First-principles data

Within DFT-LDA, BePbPSb (space group Cc) is found to have a near-Fermi-level density of states (DOS, window half-width ≈ 0.2 eV) of 0.114 states/eV per atom. Within LAK, Y₂PdNiAl₄ (space group Amm2, No. 38) is found to have a near-Fermi-level density of states (DOS, window half-width ≈ 0.2 eV) of 0.388 states/eV per atom. PdNiSi₂ (space group P2₁/m, No. 11) (external pressure of 6 GPa) was studied in optB88-vdW, where its near-Fermi-level density of states (DOS, window half-width ≈ 0.2 eV) equals 0.318 states/eV per atom. Within DFT (PBEsol), AgCO₃ (space group R3̄c, No. 167) ((0001) biaxial strain, ε = +3%) is found to have a near-Fermi-level density of states (DOS, window half-width ≈ 0.2 eV) of 0.476 states/eV per atom, a strain energy of 7.686 meV/atom and a mean in-plane normal stress in the tension-positive convention of 3.849 GPa. The (100) facet of LaRhNiSi₂ (space group I4̄m2, No. 119) (slab thickness = 4.1 Å) was studied in DFT (PBEsol), where its near-Fermi-level density of states (DOS, window half-width ≈ 0.2 eV) equals 0.841 states/eV per atom. Within r²SCAN+rVV10, Sn₃Si₇ (space group I4̄m2, No. 119) ((001) biaxial strain, ε = -0.5%) is found to have a near-Fermi-level density of states (DOS, window half-width ≈ 0.2 eV) of 0.118 states/eV per atom, a strain energy of 0.533 meV/atom and a mean in-plane normal stress in the tension-positive convention of -0.691 GPa. WNi₄Cu (space group F4̄3m, No. 216) was studied in TM, where its near-Fermi-level density of states (DOS, window half-width ≈ 0.2 eV) equals 0.939 states/eV per atom. MnPdP (space group P-62m) was studied in optB88-vdW (remark: not the ground state), where its near-Fermi-level density of states (DOS, window half-width ≈ 0.2 eV) equals 0.669 states/eV per atom, its degree of spin polarisation around E_F equals -17.75 % and its largest atomic spin magnetic moment equals 3.509 Bohr magnetons.